| Crystal | Space group | Functional | Remark | Result |
|---|---|---|---|---|
| KCuCrF6 | #119 | r2SCAN | - | unit cell volume 245.0 Å³; number of atoms in the cell 18 |
| Mg3Y3Au2Ag | #189 | HSE06 | - | cell volume V (9 atoms) 207.7 Å³; volume per atom 23.08 Å³ |
| La2Mg3Pd2Al | #8 | r2SCAN | - | cell volume 366.7 Å³; number of atoms in the cell 16 |
| Al2MoSe4 | #2 | r2SCAN+rVV10 | - | unit cell volume 968.5 Å³; number of atoms in the cell 42 |
| Fe2Co3Pt3 | #99 | PBEsol | - | unit-cell volume 100.2 Å³; number of atoms in the cell 8 |
| Ca2Ge3O8 | #12 | HSE06 | - | volume of the conventional unit cell (Z = 2) 302.1 Å³; volume per atom 11.62 Å³ |
| Y6Zn23 | #225 | r2SCAN | - | volume of the conventional unit cell (116 atoms) 1984 Å³ |
| Ag2AuCu5 | #38 | MACE-MPA-0 (machine-learned potential) | - | volume of the conventional unit cell 229.5 Å³; number of atoms in the cell 16 |
| MgCdZnS3 | Imm2 | PBEsol | - | unit cell volume 264.4 Å³; number of atoms in the cell 12; volume per atom 22.03 Å³ |
| C2H6PONSCl2 | #2 | r2SCAN+rVV10 | - | cell volume V 357.6 Å³; number of formula units Z 2 |
| Cs2PdH4 | #136 | SevenNet-l3i5 (machine-learned potential) | - | volume of the conventional unit cell (Z = 2) 366.2 Å³ |
| NiCr2O7 | P21/c | r2SCAN+U | - | conventional cell volume (Z = 4) 592.0 Å³ |
| SnSi5 | Imm2 | PET-OMat-S (machine-learned potential) | - | unit cell volume 270.6 Å³; number of formula units Z 2 |
| Mg2Hg2RhNi | #5 | r2SCAN | - | unit cell volume 232.7 Å³; number of formula units Z 2 |
| MnAl2Si | #14 | r2SCAN | - | unit cell volume 237.1 Å³; number of atoms in the cell 16 |
| FeBiO4 | I41md | PBEsol | - | unit cell volume 294.1 Å³; number of formula units Z 4 |
| CsV2OS2 | #123 | r2SCAN | - | unit cell volume 119.3 Å³; number of formula units Z 1; volume per atom 19.89 Å³ |
| InSbSSe2 | P3m1 | PET-OMAD-S+D3(BJ) (machine-learned potential) | - | conventional cell volume 117.3 Å³; number of formula units Z 1; volume per atom 23.46 Å³ |
| AlB2-type HfB2 | #191 | PET-OMAD-S (machine-learned potential) | - | unit cell volume (Z = 1) 29.27 Å³ |
| paraelectric PbBi2Nb2O9 | - | r2SCAN+rVV10 | - | cell volume (28 atoms) 373.5 Å³; volume per atom 13.34 Å³ |
| SnPtSSe3 | #8 | vdW-DF2 | - | volume of the conventional unit cell 320.7 Å³; number of formula units Z 2 |
| Hf5ZrP2As2 | #38 | PET-OMat-S (machine-learned potential) | doubtful: it relaxed to a cell whose proportions differ from the given one's by over 8% | cell volume 394.0 Å³; number of formula units Z 2 |
| KSrZrNbO6 | #129 | PBEsol | - | unit cell volume (Z = 2) 269.2 Å³ |
| Au2B | #58 | r2SCAN | - | conventional cell volume (Z = 2) 93.06 Å³; volume per atom 15.51 Å³ |